Simulation summary

According to r2SCAN, Ca3Ag2Zn4 in C2/m has a N(E_F) of 0.52 per eV per atom.

According to r2SCAN, HfV2Mo in Immm has a N(E_F) of 1.02 per eV per atom.

According to r2SCAN, V12AlSn3 in Pmmm has a N(E_F) of 0.64 per eV per atom.

According to r2SCAN, Y3Ni2 in R-3 has a N(E_F) of 1.07 per eV per atom.

At the r2SCAN level, Ca3Zn8Al in R3m shows a N(E_F) of 0.39 per eV per atom.

According to r2SCAN, HfPt in Pnma has a N(E_F) of 0.59 per eV per atom.

At the r2SCAN level, Mn4Se2S3 in C2/m shows a N(E_F) of 0.30 per eV per atom.

At the r2SCAN level, NbNiCuAl in F-43m shows a N(E_F) of 0.54 per eV per atom.